HSE06+BSE predicts that tetragonal Ga₂S₂Te in I4₁md has a binding energy of the lowest direct exciton of 0.369 eV and a refractive index at 589 nm with excitons of 2.756.
HSE06+BSE predicts that hexagonal PF₃ in P6₃ (at 3 GPa) has a binding energy of the lowest direct exciton of 2.100 eV, an energy of the lowest bright exciton of 5.418 eV and a refractive index at 589 nm with excitons of 1.638.
HSE06+BSE predicts that CsKNH5 in Cm has a binding energy of the lowest direct exciton of 1.185 eV, an energy of the lowest bright exciton of 3.439 eV and a refractive index at 589 nm with excitons of 1.949.
HSE06+BSE predicts that SbH4Br in P4/nmm has a binding energy of the lowest direct exciton of 0.346 eV and a refractive index at 589 nm with excitons of 2.280.
HSE06+BSE gives triclinic C₆H₄BrPO₂ in P1 (at 2 GPa) a binding energy of the lowest direct exciton of 1.508 eV and an energy of the lowest bright exciton of 2.760 eV.